1. monoclinic C$_{3}$H$_{9}$BF$_{3}$P (No. 11): r2SCAN+rVV10 mean on site force constant (C) 766 N/m, mean on site force constant (H) 223 N/m, mean on site force constant (B) 523 N/m, mean on site force constant (P) 582 N/m, mean on site force constant (F) 207 N/m
2. hexagonal barium zinc germanide BaZnGe (No. 194): r²SCAN mean linear thermal expansion (100 K) 12.0 ppm/K, mean linear thermal expansion (200 K) 14.4 ppm/K, mean linear thermal expansion (300 K) 15.0 ppm/K, mean linear thermal expansion (400 K) 15.2 ppm/K, mean linear thermal expansion (500 K) 15.3 ppm/K, mean linear thermal expansion (700 K) 15.4 ppm/K
3. trigonal strontium rhodium titanium oxide Sr$_{3}$RhTi$_{2}$O$_{9}$ (No. 164): r²SCAN shear modulus 105 GPa, Young's modulus 266 GPa, Poisson ratio 0.27, density 5.61 g/cm³, hydrostatic bulk modulus 189 GPa, universal anisotropy index 0.00
4. rhombohedral CdHgTeSe (No. 160), Se-site F, growth conditions most conducive to defect formation: r2SCAN+rVV10 with HSE06 band edges formation energy with Fermi level in mid gap 1.14 eV
5. cubic TiHf$_{3}$CN$_{3}$ (No. 221): HSE06 lowest optical phonon at the zone centre (negative if imaginary) 153.8 cm⁻¹
6. orthorhombic TiNiRhPd intermetallic (No. 47): r²SCAN electrons per atom (filled shells, Ti 3d) 2.8, band centre from the Fermi level (filled shells, Ti 3d) -2.64 eV, electrons per atom (filled shells, Ni 3d) 8.8, band centre from the Fermi level (filled shells, Ni 3d) -1.88 eV, electrons per atom (filled shells, Rh 4d) 8.4, band centre from the Fermi level (filled shells, Rh 4d) -2.86 eV
7. orthorhombic WIr$_{2}$ intermetallic (No. 62): r²SCAN (remark: metallic, and in good metals electrons carry most of the heat) bulk over shear modulus 1.77, longitudinal sound speed 5.49 km/s, transverse sound speed 3.12 km/s, mean sound speed 3.47 km/s, Debye temperature 422 K, minimum lattice thermal conductivity 1.1 W/(m K)
8. monoclinic manganese gallium aluminum sulfide MnGa$_{2}$AlS$_{6}$ (No. 15): r2SCAN shifted to the HSE06 gap refractive index at 589 nm (at 38° from c) 2.64, refractive index at 589 nm (along b) 2.84, refractive index at 589 nm (at 30° from a) 3.25
9. tetragonal SrAg$_{2}$Zn$_{2}$ intermetallic (No. 139): r²SCAN field gradient Vzz (Zn) -0.88 ×10²¹ V/m², field gradient's asymmetry (Zn) 0.00, quadrupole coupling size (Zn) 2.60 MHz, highest NQR line (Zn) 0.780 MHz
10. trigonal magnesium zinc oxide MgZn$_{7}$O$_{8}$ (No. 156), neutral vacancy on the Mg sublattice, at the Mg-rich extreme: r²SCAN defect formation energy 8.66 eV
11. cubic ZrNiZn$_{2}$ intermetallic (No. 216): r²SCAN unscreened plasma energy of free electrons 3.03 eV, lowest plasmon 15.27 eV, interband onset 0.37 eV, plasmonic quality −ε1/ε2 at 633 nm 0.07, sunlight absorbed by an opaque piece 46 %, daylight through a 10 nm film 32 %
12. InGa14Sn (Amm2): r²SCAN field gradient Vzz (In) 3.99 ×10²¹ V/m², field gradient's asymmetry (In) 0.45, quadrupole coupling size (In) 74.4 MHz, highest NQR line (In) 12.2 MHz, field gradient Vzz (Sn) -4.46 ×10²¹ V/m², field gradient's asymmetry (Sn) 0.50
13. monoclinic GeVI$_{4}$ (No. 12): r2SCAN+U+rVV10 mean Bader charge (Ge) 0.75 e, mean Bader charge (V) 1.22 e, mean Bader charge (I) -0.49 e
14. Mg/N-terminated diamond(100) contact: r²SCAN interface energy 1.54 J/m²
15. monoclinic Mo$_{2}$YSbO$_{9}$ (No. 15), antisite Sb on the Y sublattice, 4e position (0, 0.67, 0.25), grown under conditions most conducive to this defect: r2SCAN with HSE06 band edges (remark: further charges may be stable) formation energy with Fermi level at valence band top (charge 0) 0.74 eV
16. Ba2MnO4 (Pnma): r2SCAN+U mean electron mass 2.60 electron masses
17. tetragonal manganese arsenide Mn$_{5}$As$_{4}$ (No. 87): r²SCAN states at the Fermi level per eV per atom of its element (Mn 3d) 0.54, states at the Fermi level per eV per atom of its element (As 4s) 0.023, states at the Fermi level per eV per atom of its element (As 4p) 0.39
18. tetragonal magnesium hafnium nitride MgHfN$_{2}$ (No. 141): r2SCANh volume 11.1 Å³ per atom
19. Ti$_{4}$RhAg intermetallic, (110)-oriented film, approximately 8 Å thick, with Cu on the outermost Rh sites: HISS density of states within about 0.2 eV of the Fermi level 0.403 states/eV per atom, spin polarisation near the Fermi level 7.32 %, largest spin moment on one atom 1.428 μB
20. orthorhombic SrGd$_{2}$O$_{4}$(001)/cubic CdS(110): r2SCAN+rVV10 work of separation 0.764 J/m², shortest distance across 2.17 Å, interface dipole -0.965 eV
21. monoclinic Na$_{2}$VCO$_{7}$S (No. 11): r2SCAN+U Curie Weiss temperature -7.2 K
22. tetragonal Ag₂BeSiSe₄ (No. 82), Si-on-Se antisite, in the growth that favours it most: r2SCAN with HSE06 band edges (remark: further charges may be stable) formation energy with Fermi level at valence band top (charge +2) 3.10 eV, formation energy with Fermi level at valence band top (charge 0) 2.92 eV, formation energy with Fermi level at valence band top (charge -1) 4.23 eV, formation energy with Fermi level at valence band top (charge -2) 6.65 eV
23. tetragonal AlInAuCuTe$_{4}$ (No. 82), biaxial ε$_{∥}$ = -1.6%, (110) plane: r²SCAN volume 29.6 Å³ per atom
24. C2/c Nb2O5(001) on P42/mnm SnO2(100), fit 2: r2SCAN+rVV10 work of separation 1.05 J/m², shortest distance across 1.99 Å, interface dipole 0.184 eV
25. tetragonal SrAg$_{9}$Al$_{2}$ intermetallic (No. 141): r²SCAN quadrupole coupling size (Al) 3.91 MHz, highest NQR line (Al) 1.06 MHz
26. rhombohedral Zr$_{6}$RuIn intermetallic (No. 148): r²SCAN unscreened plasma energy of free electrons 3.00 eV, least unscreened plasma energy over polarisations 2.57 eV, lowest plasmon 15.39 eV, plasmonic quality −ε1/ε2 at 633 nm 0.04, sunlight absorbed by an opaque piece 39 %, daylight through a 10 nm film 20 %
27. tetragonal Zn$_{2}$In$_{3}$ intermetallic (No. 127), (100) slab, t$_{film}$ = 10.8 Å: PBEsol surface energy 0.62 J/m²
28. MgIr2O6 (P42/mnm): N12 density of states within about 0.4 eV of the Fermi level 0.524 states/eV per atom
29. Y2CoSe2F4 (P-3m1): r2SCAN+rVV10 net moment 0.00 μB per atom
30. monoclinic rhenium oxide tetrafluoride (No. 15), (20$\bar{1}$) slab, F-terminated, with OF beneath: r2SCAN+rVV10 surface energy 0.14 J/m²
31. monoclinic P$_{4}$N$_{4}$F$_{8}$ (No. 14): r2SCAN+rVV10 energy above hull 0.0 meV/atom, cohesive energy 4.49 eV/atom, density 2.58 g/cm³ [measured: density 2.18 g/cm³ (monoclinic, high-temperature form, X-ray)]
32. hexagonal Ba$_{3}$Sr$_{3}$AgIn$_{2}$ intermetallic (No. 189): r²SCAN plasma frequency 1.81 eV, rms Fermi velocity 2.69 ×10⁵ m/s, resistivity times mean free path 46.8 ×10⁻¹⁶ Ω m², lowest plasma frequency 1.38 eV, highest plasma frequency 2.45 eV, resistivity times mean free path along best axis 29.2 ×10⁻¹⁶ Ω m²